Within r2SCAN meta-GGA, Ni3Ir2Ga3 [Cmmm] is found to have an electron occupation of the 4p subshell per gallium atom of 2.3 and a DOS-weighted average of E − E_F over occupied Ga 4p states of -4.61 eV.
SmRuAsO [P4/nmm] was studied in r2SCAN meta-GGA, where its bulk modulus B_0 equals 113 GPa.
Within r2SCAN+rVV10, a-Si0.87C0.13:H (31 at.% H, 2.313 g/cc) (remark: a learned potential made the glass) is found to have a Young's modulus of 100.790 GPa, an average CN of 4.047, a mean bond length ⟨d⟩ of 2.268 angstrom, a ΔE_form of 0.188 eV/atom and a calculated pressure of 6.616 GPa.
Ga3AlPAs3 [R3m] (lattice parameters set to In3AlPAs3 values) was studied in DFT (PBEsol) (remark: without LO-TO splitting), where its ω_max(Γ) equals 310 cm⁻¹.